Computed values

With HSE06, we obtain for BaSrCoF6 (P-31c) a calculated band-gap energy of 5.2 eV. With HSE06, we obtain for Sm$_3$Cu$_3$Sb$_4$ (I-43d, no. 220) (remark: 4f levels left out) a calculated band-gap energy of 0.5 eV. Calculations on a random alloy of Ni0.25Fe0.75TiO3 (R-3) with HSE06 yield a calculated band-gap energy of 2.4 eV. With r²SCAN0+SOC, we obtain for K$_2$CaSn$_2$S$_4$ (C2/m, no. 12) a calculated band-gap energy of 2.3 eV. Calculations on CaMg$_2$Bi$_2$ (P-3m1, no. 164) with rVV10 yield a calculated band-gap energy of 0.4 eV. Calculations on In$_2$Ga$_2$SSe$_3$ (Pm, no. 6) (-3% biaxial strain in the (001) plane, other dimensions held) with DD-r²SCANH yield a calculated band-gap energy of 2.3 eV. With HSE06, we obtain for VMo$_3$ (Fm-3m, no. 225) a calculated band-gap energy of 0.0 eV. Calculations on a random alloy of Bi1.8Sb0.2Te3 (R-3m) with HSE06 yield a calculated band-gap energy of 0.8 eV. With PBEsol+SOC, we obtain for RuCuBi$_2$O$_6$ (R3, no. 146) (at 2 GPa) (remark: not the ground state; doubtful) a calculated band-gap energy of 0.0 eV. Calculations on full-Heusler TaFe2Al (Fm-3m) (+1.6% biaxial strain in the (110) plane) with PBEsol+SOC (remark: doubtful: the gap is so narrow that the bands may be crossed or inverted) yield a calculated band-gap energy of 0.0 eV. With r²SCAN, we obtain for Zr2Co2Ni (Immm) a calculated band-gap energy of 0.0 eV. Calculations on V$_{11}$Cr (Cmmm, no. 65) with PBEsol yield a calculated band-gap energy of 0.0 eV. Calculations on Al$_4$C$_2$SSe (I-4, no. 82) with HSE06 yield a calculated band-gap energy of 2.3 eV. With HSE06, we obtain for Fr2KV3F12 (R-3) a calculated band-gap energy of 3.3 eV. Calculations on monoclinic lanthanum(III) phosphate (on the r2SCAN structure) with DD-RSH-CAM with spin-orbit coupling yield a calculated band-gap energy of 9.5 eV. Experiment gives it a band gap of 8.7 eV. With N12, we obtain for In3GaAsSb3 (Cm) a calculated band-gap energy of 0.0 eV. Calculations on Co$_5$RuTe$_{12}$ (C2/m, no. 12) with r²SCAN+rVV10 yield a calculated band-gap energy of 0.0 eV. With HSE06, we obtain for Cs$_2$MgZnCl$_6$ (R-3m, no. 166) a calculated band-gap energy of 5.0 eV. Calculations on Ti3Au (P4/mmm) (on the lattice of Zr3Au) with r²SCAN yield a calculated band-gap energy of 0.0 eV. Measurements on unstrained Ti3Au (A15, Pm-3n) find a band gap of 0 eV (a metal, no gap). Calculations on CoSi64 (P-43m) with HSE06 yield a calculated band-gap energy of 0.0 eV. Calculations on CaNi$_2$O$_4$ (P2/c, no. 13) with HSE06 yield a calculated band-gap energy of 2.2 eV. With OFR2, we obtain for CoAl6 (Cmcm) a calculated band-gap energy of 0.0 eV. Calculations on Sc2GeN (P63/mmc) with SCAN yield a calculated band-gap energy of 0.0 eV. Calculations on Co$_5$Ge (P2/m, no. 10) with HSE06 yield a calculated band-gap energy of 0.0 eV. Calculations on NaLi$_2$InF$_6$ (R3, no. 146) with GW (G0W0@r²SCAN) yield a calculated band-gap energy of 9.5 eV. With HSE06, we obtain for NbBSe (R-3m, no. 166) a calculated band-gap energy of 0.0 eV. Calculations on NaLiZnSe2 (010) (No. 12) (8.1 Å thick) with HSE06 yield a calculated band-gap energy of 2.7 eV. With HSE06, we obtain for LaAsO$_4$ (lanthanum orthoarsenate) (I4$_1$/a, no. 88) a calculated band-gap energy of 6.3 eV. With PBE0, we obtain for LiCaLaWO6 (Pc) a calculated band-gap energy of 5.5 eV. Calculations on Cs$_2$SnCl$_4$I$_2$ (I4/mmm, no. 139) with BEEF-vdW yield a calculated band-gap energy of 1.3 eV. With r²SCAN+rVV10, we obtain for Sr$_3$Sb$_2$O (Cmcm, no. 63) a calculated band-gap energy of 0.0 eV. Calculations on Cs$_2$AuCuSe$_2$ (C2/m, no. 12) with HSE06 yield a calculated band-gap energy of 2.5 eV.